DFT results

Crystal, Symmetry, Theory, Remark, Magnetic moment per formula unit [μB]
pyrite-type manganese ditelluride, -, rVV10, -, 3.17
AcSbTe, "P4/nmm, #129", r²SCAN+rVV10, -, 0.00
NiTi7V7O24(PO4), "P1, #1", hybrid DFT (HSE06), the magnetic order is undecided, 4.00
NaPtAs, "P213, #198", DFT (r2SCAN), -, 0.00
cobalt orthosilicate, "I-42d, #122", DFT (r2SCAN), -, 0.00
Co5Pd, R32, DFT-LDA, -, 8.51
LaCu4Al, "Cmmm, #65", BEEF-vdW, -, 0.00
lithium boron nitride, "P21/c, #14", DFT (r2SCAN), -, 0.00
NaCaYTe3, "P3m1, #156", DFT (r2SCAN), -, 0.00
CoPd2Fe, "P4/mmm, #123", DFT-LDA, -, 5.42
Er3BiMgSe3, "Pm-3m, #221", r²SCAN+rVV10, 4f moments left out, 0.00
Heusler MnNi2Al, -, DFT (r2SCAN), -, 4.63
L12 UPb3, -, DFT (PBEsol), not the ground state, 2.54
NdCuGa3, "I4mm, #107", DFT (PBEsol), 4f moments left out, 0.00
zircon lutetium orthovanadate, -, PBE+U, -, 0.00
Ce5Pa, "I41/amd, #141", DFT (r2SCAN), -, 0.00
Fr2CoCrS4, "Fddd, #70", r²SCAN+rVV10, -, 1.00
gadolinium pyrogermanate, "C2/m, #12", HSEsol, other calculations of this phase find no net moment, 14.00
Heusler Co2FeGa, -, AM05, -, 4.97
URh2Si2, "P4/nmm, #129", hybrid DFT (HSE06), other calculations of this phase find no net moment, 2.33
TcPt3, "Pm-3m, #221", DFT (r2SCAN), the magnetic order is undecided, 3.34
NbV2Se6, "P-31m, #162", r²SCAN+rVV10, the magnetic order is undecided, 3.1
In2IBr, "C2/m, #12", DFT (r2SCAN), -, 0.00
Cr5Al4Si, "P4/mmm, #123", DFT (r2SCAN), another spin order may be lower, 13.14
Cu2CdO2, C2/c, DFT (r2SCAN), -, 0.00
NdSeF, "P4/nmm, #129", DFT (r2SCAN), 4f moments left out, 0.00
C4H10TeS2Br4, "P1, #1", r²SCAN+D4, -, 0.00
Ca3AlN3, Pnma, DFT (r2SCAN), -, 0.00
Lu2NiIn2Sn4, "Cmmm, #65", DFT (PBEsol), -, 0.00
Y3SnN, "Pm-3m, #221", DFT (r2SCAN), -, 0.00
zinc-blende GaSb, F-43m, r²SCAN+rVV10, -, 0.00
Pd5InAs, "P4/mmm, #123", DFT (r2SCAN), -, 0.00